Computed values

We ran r2SCAN+rVV10 on Ca1 Cl8 Hg3 in Cm, No. 8 and found that its energy above the convex hull is 85 meV per atom, its cohesive energy is 2.50 eV per atom, its D<sub>calc</sub> is 3.98 g/cm³ and its formation energy with SOC is -1.245 eV per atom.